Calculated properties

With r2SCAN with spin–orbit coupling, we obtain for holes in ordered Sn0.125Ge0.875Te (space group R3m) (remark: The undoped crystal's own electrons and holes change the coefficient by 10 μV/K or more up to 10¹⁸ per cm³ at 600 K and up to 10¹⁹ at 900 K, and the second set's often at heavier doping and lower temperature too. Those values hang on the gap, and on giving electrons and holes the same relaxation time. r2SCAN usually makes a gap too narrow. HSE06 gives these bands a gap of 0.53 eV) a peak τ-scaled power factor σS²/τ at room temperature under the constraint abs(S) ≥ 100 μV K⁻¹ of 18 ×10¹⁰ W/(m K² s). With HSE06 with spin–orbit coupling, we obtain for electrons in RhPSe (space group P213) a highest power factor normalised by the relaxation time at room temperature of 33 ×10¹⁰ W/(m K² s), a highest power factor normalised by the relaxation time at 600 K of 77 ×10¹⁰ W/(m K² s) and a highest power factor normalised by the relaxation time at 900 K of 110 ×10¹⁰ W/(m K² s). With r2SCAN with spin–orbit coupling, we obtain for holes in ZrIrBi intermetallic (space group F-43m) (remark: The undoped crystal's own electrons and holes change the coefficient by 10 μV/K or more up to 10¹⁸ per cm³ at 600 K and up to 10¹⁹ at 900 K, and the second set's often at heavier doping and lower temperature too. Those values, of which some even have their sign reversed, hang on the gap, and on giving electrons and holes the same relaxation time. HSE06 gives these bands a gap of 0.77 eV) a highest power factor normalised by the relaxation time at room temperature of 13 ×10¹⁰ W/(m K² s), a highest power factor normalised by the relaxation time at 600 K of 39 ×10¹⁰ W/(m K² s) and a highest power factor normalised by the relaxation time at 900 K of 71 ×10¹⁰ W/(m K² s). Calculations on holes in 2H-SiC (space group P63mc) with HSE06 with spin–orbit coupling yield a highest power factor normalised by the relaxation time at room temperature of 11 ×10¹⁰ W/(m K² s), a highest power factor normalised by the relaxation time at 600 K of 35 ×10¹⁰ W/(m K² s) and a highest power factor normalised by the relaxation time at 900 K of 64 ×10¹⁰ W/(m K² s). With HSE06 with spin–orbit coupling, we obtain for electrons in kesterite AgCuZnSnSe4 a peak τ-scaled power factor σS²/τ at room temperature under the constraint abs(S) ≥ 100 μV K⁻¹ of 1.2 ×10¹⁰ W/(m K² s) and a peak τ-scaled power factor σS²/τ at 600 K under the constraint abs(S) ≥ 100 μV K⁻¹ of 3.4 ×10¹⁰ W/(m K² s). Calculations on holes in red lead (Pb3O4) with r2SCAN with spin–orbit coupling yield a highest power factor normalised by the relaxation time at room temperature of 14 ×10¹⁰ W/(m K² s), a highest power factor normalised by the relaxation time at 600 K of 23 ×10¹⁰ W/(m K² s) and a highest power factor normalised by the relaxation time at 900 K of 26 ×10¹⁰ W/(m K² s). Calculations on holes in Ruddlesden-Popper Ca3Ti2O7 with HSE06 with spin–orbit coupling (remark: The holes are so heavy that they may hop rather than move in bands, which the calculation assumes) yield a highest power factor normalised by the relaxation time at room temperature of 14 ×10¹⁰ W/(m K² s) and a highest power factor normalised by the relaxation time at 900 K of 18 ×10¹⁰ W/(m K² s). With HSE06 with spin–orbit coupling, we obtain for holes in strontium tin sulfide SrSnS2 (space group Cm) a peak τ-scaled power factor σS²/τ at room temperature under the constraint abs(S) ≥ 100 μV K⁻¹ of 3.5 ×10¹⁰ W/(m K² s), a peak τ-scaled power factor σS²/τ at 600 K under the constraint abs(S) ≥ 100 μV K⁻¹ of 11 ×10¹⁰ W/(m K² s) and a peak τ-scaled power factor σS²/τ at 900 K under the constraint abs(S) ≥ 100 μV K⁻¹ of 39 ×10¹⁰ W/(m K² s). With HSE06 with spin–orbit coupling, we obtain for electrons in grumiplucite (Bi2HgS4) (space group C2/m) a peak τ-scaled power factor σS²/τ at room temperature under the constraint abs(S) ≥ 100 μV K⁻¹ of 2.5 ×10¹⁰ W/(m K² s). Calculations on holes in luzonite Ga0.75Al0.25As with r2SCAN with spin–orbit coupling yield a peak τ-scaled power factor σS²/τ at room temperature under the constraint abs(S) ≥ 100 μV K⁻¹ of 7.1 ×10¹⁰ W/(m K² s) and a peak τ-scaled power factor σS²/τ at 600 K under the constraint abs(S) ≥ 100 μV K⁻¹ of 31 ×10¹⁰ W/(m K² s). Calculations on holes in AgGaP2S6 (space group C2) with HSE06 with spin–orbit coupling yield a highest power factor normalised by the relaxation time at room temperature of 13 ×10¹⁰ W/(m K² s), a highest power factor normalised by the relaxation time at 600 K of 26 ×10¹⁰ W/(m K² s) and a highest power factor normalised by the relaxation time at 900 K of 32 ×10¹⁰ W/(m K² s). Calculations on holes in Pd2GeO6 (space group C2/m) with HSE06 with spin–orbit coupling yield a highest power factor normalised by the relaxation time at room temperature of 18 ×10¹⁰ W/(m K² s), a highest power factor normalised by the relaxation time at 600 K of 32 ×10¹⁰ W/(m K² s) and a highest power factor normalised by the relaxation time at 900 K of 37 ×10¹⁰ W/(m K² s). With r2SCAN with spin–orbit coupling, we obtain for electrons in barium copper hafnium sulfide Ba2Cu2HfS5 (space group C2/m) (remark: The undoped crystal's own electrons and holes change the coefficient by 10 μV/K or more up to 10¹⁹ per cm³ at 600 K and up to 10¹⁹ at 900 K, and the second set's often at heavier doping and lower temperature too. Those values hang on the gap, and on giving electrons and holes the same relaxation time. r2SCAN usually makes a gap too narrow. HSE06 gives these bands a gap of 1.07 eV) a peak τ-scaled power factor σS²/τ at room temperature under the constraint abs(S) ≥ 100 μV K⁻¹ of 5.1 ×10¹⁰ W/(m K² s). Calculations on electrons in ordered Sr0.5Ca0.5SnO3 (space group Pmn21) with HSE06 with spin–orbit coupling yield a highest power factor normalised by the relaxation time at room temperature of 2.5 ×10¹⁰ W/(m K² s), a highest power factor normalised by the relaxation time at 600 K of 7.1 ×10¹⁰ W/(m K² s) and a highest power factor normalised by the relaxation time at 900 K of 13 ×10¹⁰ W/(m K² s). With r2SCAN with spin–orbit coupling, we obtain for holes in dinitrogen tetroxide (space group P-1) a highest power factor normalised by the relaxation time at room temperature of 25 ×10¹⁰ W/(m K² s), a highest power factor normalised by the relaxation time at 600 K of 47 ×10¹⁰ W/(m K² s) and a highest power factor normalised by the relaxation time at 900 K of 62 ×10¹⁰ W/(m K² s). Calculations on holes in Cd(H2PO3)2·H2O (space group P-1) with HSE06 with spin–orbit coupling yield a highest power factor normalised by the relaxation time at room temperature of 10 ×10¹⁰ W/(m K² s), a highest power factor normalised by the relaxation time at 600 K of 15 ×10¹⁰ W/(m K² s) and a highest power factor normalised by the relaxation time at 900 K of 17 ×10¹⁰ W/(m K² s). Calculations on electrons in zirconyl fluoride (space group Pca21) with r2SCAN with spin–orbit coupling yield a highest power factor normalised by the relaxation time at room temperature of 21 ×10¹⁰ W/(m K² s), a highest power factor normalised by the relaxation time at 600 K of 29 ×10¹⁰ W/(m K² s) and a highest power factor normalised by the relaxation time at 900 K of 30 ×10¹⁰ W/(m K² s). With HSE06 with spin–orbit coupling, we obtain for electrons in strontium calcium bismuth oxide Sr2Ca2Bi2O (space group I4/mmm) a highest power factor normalised by the relaxation time at room temperature of 2.6 ×10¹⁰ W/(m K² s) and a highest power factor normalised by the relaxation time at 900 K of 18 ×10¹⁰ W/(m K² s). Calculations on holes in Zn2P2S6 (space group C2/m) with HSE06 with spin–orbit coupling yield a highest power factor normalised by the relaxation time at room temperature of 13 ×10¹⁰ W/(m K² s), a highest power factor normalised by the relaxation time at 600 K of 29 ×10¹⁰ W/(m K² s) and a highest power factor normalised by the relaxation time at 900 K of 41 ×10¹⁰ W/(m K² s). Calculations on electrons in BaP8 (space group P-1) with HSE06 with spin–orbit coupling yield a highest power factor normalised by the relaxation time at room temperature of 9.1 ×10¹⁰ W/(m K² s) and a highest power factor normalised by the relaxation time at 600 K of 21 ×10¹⁰ W/(m K² s). With r2SCAN with spin–orbit coupling, we obtain for holes in Ca3(BO3)As (space group P63/mmc) a highest power factor normalised by the relaxation time at room temperature of 26 ×10¹⁰ W/(m K² s), a highest power factor normalised by the relaxation time at 600 K of 44 ×10¹⁰ W/(m K² s) and a highest power factor normalised by the relaxation time at 900 K of 54 ×10¹⁰ W/(m K² s). Calculations on holes in Mg6SiO8 (space group Fm-3m) with r2SCAN with spin–orbit coupling yield a highest power factor normalised by the relaxation time at room temperature of 32 ×10¹⁰ W/(m K² s), a highest power factor normalised by the relaxation time at 600 K of 46 ×10¹⁰ W/(m K² s) and a highest power factor normalised by the relaxation time at 900 K of 48 ×10¹⁰ W/(m K² s). With r2SCAN with spin–orbit coupling, we obtain for holes in zirconium nickel germanide ZrNiGe (space group Pnma) (remark: The undoped crystal's own electrons and holes change the coefficient by 10 μV/K or more up to 10²¹ per cm³ at 300 K, up to 10²¹ at 600 K and up to 10²¹ at 900 K, and the second set's often at heavier doping and lower temperature too. Those values, of which some even have their sign reversed, hang on the overlap, and on giving electrons and holes the same relaxation time. HSE06 gives these bands no gap) a highest power factor normalised by the relaxation time at room temperature of 2.4 ×10¹⁰ W/(m K² s) and a highest power factor normalised by the relaxation time at 600 K of 0.49 ×10¹⁰ W/(m K² s). With r2SCAN with spin–orbit coupling, we obtain for holes in potassium cadmium arsenide KCd4As3 (space group R-3m) (remark: The undoped crystal's own electrons and holes change the coefficient by 10 μV/K or more up to 10¹⁹ per cm³ at 300 K, up to 10²⁰ at 600 K and up to 10²⁰ at 900 K, and the second set's often at heavier doping and lower temperature too. Those values, of which some even have their sign reversed, hang on the gap, and on giving electrons and holes the same relaxation time. r2SCAN usually makes a gap too narrow) a highest power factor normalised by the relaxation time at room temperature of 4.0 ×10¹⁰ W/(m K² s), a highest power factor normalised by the relaxation time at 600 K of 13 ×10¹⁰ W/(m K² s) and a highest power factor normalised by the relaxation time at 900 K of 26 ×10¹⁰ W/(m K² s).